Calculated properties

1. Fe5Ni6Al (Immm): hybrid DFT (HSE06) (remark: doubtful: it includes the strain energy of another functional's geometry) enthalpy of formation -0.22 eV atom⁻¹
2. AuF (Pnma), at 300 K: r2SCAN+rVV10 force from third-order IFCs as % of that from second-order IFCs at classical thermal displacements 18, % of heat-carrying phonon scattering from 4ph processes 17, coherences' conductivity κ_C as a percentage of total lattice thermal conductivity 2